Computed values

Compound	Space group	Case	Method	Computed band gap [eV]	experiment
Ga5PAs4	I-4m2	(001)-plane biaxial strain: -1.6%	DFT (LDA)	0.54	unstrained GaP0.2As0.8 (alloy, F-43m): band gap = 1.65 eV (300 K, direct, electroreflectance)